DFT results

With r2SCAN meta-GGA, we obtain for Bi2Si3O9 (P63/m) a percentage change in lattice constant a for a volume change of 1% of 0.26 and a percent change in lattice parameter c per 1% change in volume of 0.47. Calculations on As at the S position (As_S) (site 5 of 6) in HfZrPtS6 (P3m1, trigonal) (1 of 24 replaced) with r²SCAN+D3(BJ) yield a unit-cell edge length a of 3.625 Å, a c-axis lattice parameter of 16.79 Å, a doped-site bond distance d_avg, averaged over the 3 nearest neighbours of 2.447 Å and a ΔV_atom/V_atom of 0.185 %. With r2SCAN meta-GGA, we obtain for ZnIrNbO6 (P4_2nm, tetragonal) a mean Ir spin magnetic moment including the spin polarization it induces of 1.8 μ_B. Calculations on a-Ge0.46S0.54 with r²SCAN with HSE06's shift (remark: a learned potential made the glass; this method failed a lab check: Tauc gap, between like materials) yield a calculated Tauc gap of 1.208 eV. Calculations on SrBi2O3(TeO3) (R3) with r²SCAN shifted to the HSE06 gap+SOC yield a long-wavelength index of refraction of 2.22, an electronic contribution to the dielectric constant of 4.95, a 589 nm refractive index of 2.35, a long-wavelength Δn of 0.166, a birefringence Δn at 589 nm of 0.206 and a V_d of 11. Calculations on CoNb3S6 (P6_322, hexagonal) with r2SCAN meta-GGA yield a Fermi-level density of states of 0.37 per eV per atom. With r²SCAN+SOC, we obtain for Cs2S3 (dicesium trisulfide) (Cmc2_1, orthorhombic) (remark: The undoped crystal's own electrons and holes change the coefficient by 10 μV/K or more up to 10¹⁸ per cm³ at 900 K, and the second set's often at heavier doping and lower temperature too. Those values hang on the gap, and on giving electrons and holes the same relaxation time. r2SCAN usually makes a gap too narrow. HSE06 gives these bands a gap of 2.41 eV; The holes are so heavy that they may hop rather than move in bands, which the calculation assumes) an undoped a-axis Seebeck coefficient at 900 K of -961 μV/K, an intrinsic b-axis thermopower at 900 K of -782 μV/K and a thermopower S (undoped, c direction, 900 K) of -854 μV/K. With HSE06 hybrid DFT, we obtain for ordered Sn0.5Ge0.5As (Ima2, orthorhombic) a calculated band gap with SOC of 0.00 eV. With r²SCAN+U, we obtain for LiUBrF4 (C2/m, monoclinic) a U spin moment magnitude (with SOC) of 1.52 μ_B. With r2SCAN meta-GGA, we obtain for BaPr2CuO5 (P4/mbm, tetragonal) (calculated at 600 K) a frequency at 50% cumulative lattice thermal conductivity of 62 cm-1 and a frequency at 90% cumulative lattice thermal conductivity of 346 cm-1. Calculations on KIn2PuBr6 (R3, rhombohedral) with r²SCAN+rVV10 yield a ΔH_f of -1.43 eV per atom. Calculations on PtCuGa4 (P4/mmm, tetragonal) with r2SCAN meta-GGA yield an interband ε_2 at 3 eV of 17 and an interband ε_2 at 5 eV of 4.8. Calculations on a Ba vacancy (V_Ba) in LiBaAs (P-6m2, hexagonal) (optimal growth conditions for forming the defect) with r²SCAN+rVV10 with HSE06 band edges (remark: further charges may be stable) yield a formation energy at the VBM for charge state +4 of 4.06 eV, a formation energy at the VBM for charge state +3 of 3.79 eV, a formation energy at the VBM for charge state +2 of 3.21 eV, a formation energy at the VBM for charge state +1 of 3.33 eV, a formation energy at the VBM for charge state 0 of 3.48 eV and a formation energy at the VBM for charge state -2 of 3.65 eV. Calculations on the ScGa/ZnO (10-10) interface with r²SCAN with HSE06 band edges (remark: this method failed its lab check) yield a Schottky barrier Φ_n of -0.45 eV and a Schottky barrier Φ_p of 2.95 eV. Calculations on Na2Bi5AuO11 (P4/mbm) with r2SCAN meta-GGA yield a ΔE(VB1–VB2) of 0.00 eV. With r²SCAN+U, we obtain for CaNiMoO(PO4)2 (Pnma, orthorhombic) a ΔH_f of -2.48 eV per atom. Calculations on CuAuGa2S4 (I-4) with r2SCAN meta-GGA yield an average QTAIM atomic volume of Cu of 13.9 Å3, an average QTAIM atomic volume of Au of 24.2 Å3, an average QTAIM atomic volume of Ga of 12.5 Å3 and an average QTAIM atomic volume of S of 23.9 Å3. With PET-OMat-S (machine-learned potential), we obtain for Co2AgAl3 (P4/mmm) a C44 of 71.83 GPa, a Voigt-Reuss-Hill Poisson ratio ν_VRH of 0.288, a v_L (polycrystal) of 5.795 km/s, a transverse elastic wave velocity in the polycrystal of 3.163 km/s and an elastic Debye temperature θ_D of 443.7 K. With phonons alone in PBEsol, with the spins held in order, at 300 K, we obtain for Fe3Pd4 (C2/m, monoclinic) a phonon-limited electron MFP at room temperature of 65.5 nm and a resistivity due to electron-phonon scattering at room temperature of 3.15 micro-ohm cm. Calculations on BaAgS2 (Cmcm, orthorhombic) with DFT (PBEsol) yield a V/N of 25.3 A^3/atom. Calculations on free carriers (electrons) in B20 RuGe with r²SCAN+SOC (remark: The undoped crystal's own electrons and holes change the coefficient by 10 μV/K or more up to 10²⁰ per cm³ at 300 K, up to 10²¹ at 600 K and up to 10²¹ at 900 K, and the second set's often at heavier doping and lower temperature too. Those values hang on the gap, and on giving electrons and holes the same relaxation time. HSE06 gives these bands a gap of 0.52 eV) yield a thermopower S with 1e+18 carriers/cm³ at 600 K of -33 μV/K, a thermopower S with 1e+19 carriers/cm³ at 600 K of -36 μV/K, a thermopower S with 1e+20 carriers/cm³ at 600 K of -60 μV/K and a thermopower S with 1e+21 carriers/cm³ at 600 K of -172 μV/K. Calculations on ordered In0.4Al0.6As0.4Sb0.6 (Imm2, orthorhombic) with M06 yield a calculated lowest direct band-gap energy E_dir of 1.539 eV. Calculations on AuAg8 (I4/mmm, tetragonal) ((001) biaxial strain, ε = +0.5%) with r2SCAN meta-GGA yield a unit-cell edge length a of 8.778 Å, a c-axis lattice parameter of 4.060 Å, a calculated density of 11.25 g/cm³, an avg. NN distance r_NN of 2.897 Å, a shortest center-to-vertex distance in the Ag coordination polyhedron of 2.896 Å and a longest center-to-vertex distance in the Ag coordination polyhedron of 2.929 Å. Calculations on the MgV2Pd2 (103) surface (I4/mmm, tetragonal) with DFT (PBEsol) yield a surface energy of 1.72 J/m2.